Simulation summary

According to r2SCAN+rVV10, Cs$_{2}$NbI$_{4}$F$_{2}$ in I4/mmm has a Bader partial charge averaged over Cs sites of 0.83 e, a Bader partial charge averaged over Nb sites of 2.12 e, a Bader partial charge averaged over I sites of -0.60 e and a Bader partial charge averaged over F sites of -0.69 e.

According to DFT (r2SCAN), the (110) surface of WRhPt in I4mm (11.7 Å film) has a mean nearest-neighbor separation of 2.638 angstrom, a geometric slab thickness excluding atomic radii of 9.771 angstrom and a shortest interatomic contact of 2.541 angstrom.

According to DFT (r2SCAN), La$_{2}$AgSi$_{3}$ in Imm2 has a ⟨ε$_{2}$^inter⟩ (800–2500 nm) of 26.

At the DFT (r2SCAN) level, ordered Sr$_{0.5}$Ca$_{0.5}$PdGa$_{2}$ in Amm2 shows an elastic stiffness C11 of 82.9 GPa, an elastic stiffness C12 of 70.9 GPa, an elastic stiffness C13 of 26.7 GPa, an elastic stiffness C22 of 127 GPa, an elastic stiffness C23 of 43.5 GPa and an elastic stiffness C33 of 61.8 GPa.

According to DFT (r2SCAN), Pt$_{5}$ZnGe in P4/mmm has a density of states at the Fermi energy including spin-orbit interaction of 0.63 per eV per atom.

According to r2SCAN+U, Na3PuO4 in Cmmm has an E$_{hull}$ of 8 meV per atom and a density of 5.86 g/cm3.

According to hybrid DFT (HSE06), C$_{2}$H$_{6}$ClCuSe in P2$_{1}$/c has a computed single-layer band gap of 4.10 eV.

At the DFT (r2SCAN) level, YZr$_{2}$Ga in Cmcm shows a spectral reflectance R(λ) at 450 nm of 52 %, a spectral reflectance R(λ) at 550 nm of 47 %, a spectral reflectance R(λ) at 633 nm of 55 % and a spectral reflectance R(λ) at 650 nm of 57 %.

At the DFT (r2SCAN) level, YPdAs2 in I4/mmm shows an yttrium 4d occupation number per atom of 2.1, a palladium 4d occupation number per atom of 9.3, a centroid of the occupied Pd 4d PDOS (E$_{F}$ = 0) of -3.40 eV, an arsenic 4s occupation number per atom of 1.6, a centroid of the occupied As 4s PDOS (E$_{F}$ = 0) of -11.20 eV and an arsenic 4p occupation number per atom of 3.6.

At the r2SCAN+rVV10 level, a monoclinic Ni$_{3}$Sn$_{4}$(20$\bar{1}$)/rhombohedral NiCl$_{2}$(0001) stack shows a closest atomic contact across the interface of 3.16 angstrom and an interfacial dipole energy of -0.65 eV.

According to DFT (r2SCAN), manganese disulphide (MnS$_{2}$) in Pnnm has a ratio of absorption cross-section to particle volume for a small sphere suspended in water at wavelengths of 400 to 700 nm of 18 μm²/μm³ and a ratio of absorption cross-section to particle volume for a small sphere suspended in water at wavelengths of 700 to 1350 nm of 9.5 μm²/μm³.

At the DFT (r2SCAN) level, Mg$_{2}$Ni$_{3}$Ga in R$\bar{3}$m shows a plasma energy ħω_p along a of 3.2 eV and an ω$_{p}$ (E ∥ c) of 4.9 eV.

At the DFT (r2SCAN) level, ordered Mg$_{0.5}$Cd$_{0.5}$GeP$_{2}$ in I$\bar{4}$ shows a bulk modulus divided by modulus of rigidity of 1.96, a longitudinal sound velocity of 5.68 km s⁻¹, a shear wave velocity of 3.13 km s⁻¹, an average speed of sound of 3.48 km s⁻¹, a Debye temperature (Θ$_{D}$) of 369 K and a theoretical minimum κ$_{L}$ of 0.84 W m⁻¹ K⁻¹.

At the r2SCAN+rVV10 level, BaMgSe$_{2}$ in Pnma (at 300 K) shows a κ$_{L}$ ∥ a (within one 100 nm grain) of 1.0 W m⁻¹ K⁻¹, a lattice thermal conductivity along the b axis within a single 100 nm grain of 1.4 W m⁻¹ K⁻¹ and an intragrain lattice thermal conductivity along c for a grain size of 100 nm of 0.78 W m⁻¹ K⁻¹.

According to PET-OMAD-S (machine-learned potential), VPd2Zn in P4/mmm has a lowest Γ-point phonon frequency excluding acoustic modes (imaginary reported as negative) of 111.6 cm-1.

According to r2SCAN+U, SrNiRuO6 in C2 has a computed VBM–CBM gap of 0.2 eV.